* Rb6HgO2 [P-31m]: r2SCAN+rVV10 cell volume 367.7 Å³, number of atoms in the cell 9, volume per atom 40.85 Å³
* La2Rh4GaAl3 [P-4m2]: r²SCAN cell volume (10 atoms) 188.5 Å³, volume per atom 18.85 Å³
* HfCu6Zn6 [Immm]: r²SCAN cell volume (26 atoms) 346.6 Å³
* Y2Co2Ga [Immm]: GGA-PBEsol cell volume 175.7 Å³, number of atoms in the cell 10
* Hf3Fe3GaGe2 [P-62m]: r²SCAN cell volume (9 atoms) 140.8 Å³, volume per atom 15.65 Å³
* CsCo3O6 [C2/m]: SevenNet-l3i5 (machine-learned potential) cell volume (Z = 2) 294.0 Å³
* MgCdSn4O6 [P3m1]: GGA-PBEsol cell volume (12 atoms) 201.5 Å³
* TiW [P21/m]: r²SCAN cell volume (Z = 2) 64.42 Å³
* CaAgP [P63/mmc]: GGA-PBEsol cell volume (Z = 2) 121.0 Å³
* molybdenum [Im-3m]: revTPSS cell volume (2 atoms) 30.90 Å³
* CsCl-type CoSi [Pm-3m]: OFR2 cell volume 20.85 Å³, number of atoms in the cell 2
* Rh5Ni4 [I4/mmm]: PET-OMat-S (machine-learned potential) cell volume 229.2 Å³, number of atoms in the cell 18
* Al31TaO48 [R3]: r²SCAN cell volume (hexagonal axes, Z = 3) 2071 Å³
* FeMnPt3Ni4 [Imm2]: GGA-PBEsol cell volume (18 atoms) 222.6 Å³
* CuFeOTe [P3m1]: GGA-PBE (remark: not the ground state) cell volume (Z = 1) 69.06 Å³
* MoCr2Pt9 [P4/mmm]: r²SCAN cell volume 180.0 Å³, number of formula units Z 1
* MgZnTeSe [R3m]: HSE cell volume (hexagonal axes, 60 atoms) 1665 Å³
* NbTi2W3N6 [P3m1]: PET-OMAD-S (machine-learned potential) cell volume 119.0 Å³, number of formula units Z 1, volume per atom 9.915 Å³
* Ba2Au2Sn [Immm]: r2SCAN+SOC cell volume (10 atoms) 303.1 Å³
* GeSnS2Se2 [Cm]: HSE06+D3(BJ) cell volume 259.9 Å³, number of atoms in the cell 12
* alpha-PbO2-type manganous fluoride: r2SCAN+U+rVV10 cell volume (Z = 4) 152.8 Å³
* LaYTi2O6 [P-3m1]: GGA-PBE cell volume 136.7 Å³, number of atoms in the cell 10
* L12 PdCu3 [Pm-3m]: r²SCAN cell volume (4 atoms) 49.56 Å³
* NaCaP [F-43m]: PET-OMat-S+D3(BJ) (machine-learned potential) cell volume (12 atoms) 297.6 Å³
* Hf3P4 [C2/m]: r²SCAN cell volume (14 atoms) 284.4 Å³
* Rh5Be4Ge [C2/m]: r²SCAN cell volume 224.6 Å³, number of atoms in the cell 20
* auric chloride [P21/c]: r2SCAN+D3(BJ) cell volume 414.7 Å³, number of formula units Z 4
* CsInO2 [R3m]: GGA-PBEsol cell volume (hexagonal axes) 201.9 Å³, number of atoms in the cell 12, volume per atom 16.83 Å³
* Hf3NbN4 [C2/m]: GGA-PBEsol cell volume 178.7 Å³, number of formula units Z 2, volume per atom 11.17 Å³
* YTi2Co3 [P4/mmm]: r²SCAN cell volume 90.60 Å³, number of atoms in the cell 6
* GaAl2P2As [Imm2]: GGA-PBE cell volume 260.8 Å³, number of formula units Z 2, volume per atom 21.74 Å³
* ordered ZrSe0.75Te1.25 [Pm]: r2SCAN+D3(BJ) cell volume 348.1 Å³, number of atoms in the cell 12